DFT results

## MgZn2O3 (I-4m2, No. 119), +1% biaxial strain parallel to (001)
r²SCAN results
ε_zz (z normal to the (001) plane): -1.615 %

## Sc2Ni9Ga (P4/mmm, No. 123), +1.2% biaxial strain parallel to (001)
GGA-PBEsol results
ε_zz (z normal to the (001) plane): -1.542 %

## KHg4Bi3 (P4/mmm, No. 123), -3% biaxial strain parallel to (001)
r²SCAN results
ε_zz (z normal to the (001) plane): 5.523 %

## V4GaGe (P4/mmm), -1% biaxial strain in the (001) plane
r²SCAN results
ε_zz (z normal to the (001) plane): 0.754 %

## VCrFe4Pt18 (I4/mmm, No. 139), -0.8% biaxial strain parallel to (001)
GGA-PBEsol results
remark: not the ground state
ε_zz (z normal to the (001) plane): 0.891 %

## MnAl3 (P42/mnm, No. 136), +0.8% biaxial strain parallel to (001)
GGA-PBEsol results
ε_zz (z normal to the (001) plane): -1.035 %

## Hf6Zn4InPb (I4/mmm, No. 139), +1% biaxial strain parallel to (001)
r²SCAN results
ε_zz (z normal to the (001) plane): -1.218 %

## D022 Pd3In, -2% biaxial strain parallel to (001)
r²SCAN results
ε_zz (z normal to the (001) plane): 3.053 %